Computed values

Within DFT (r2SCAN), Ga<sub>4</sub>Au<sub>3</sub>RhSr<sub>2</sub> (space group P-4m2) is found to have a resistivity × MFP, worst axis of 45.8 ×10⁻¹⁶ Ω m². Within r²SCAN+rVV10, PdGe3Te4 (space group Imm2) is found to have a resistivity × MFP, worst axis of 29.7 ×10⁻¹⁶ Ω m². Ag<sub>2</sub>Pd<sub>3</sub>Sr<sub>8</sub> (space group Cmmm) was studied in DFT (r2SCAN), where its resistivity × MFP, worst axis equals 37.9 ×10⁻¹⁶ Ω m². Sn<sub>3</sub>Pd<sub>12</sub>Ca (space group P4/mmm) was studied in DFT (r2SCAN), where its resistivity × MFP, worst axis equals 33.6 ×10⁻¹⁶ Ω m².